{"compound": "CaF2P2Pt3", "space_group": "P63/mmc", "method": "r²SCAN", "unit cell volume [Å³]": 308.3, "number of atoms in the cell": 16}
{"compound": "C2Cr2Nb", "space_group": "R-3m", "method": "mBEEF", "unit cell volume (hexagonal axes, 15 atoms) [Å³]": 155.0}
{"compound": "Al2CuZr", "space_group": "P4/mmm", "method": "HSE06", "unit cell volume [Å³]": 65.50, "number of atoms in the cell": 4}
{"compound": "B8 aluminum arsenide", "method": "r²SCAN", "unit cell volume [Å³]": 72.25, "number of atoms in the cell": 4}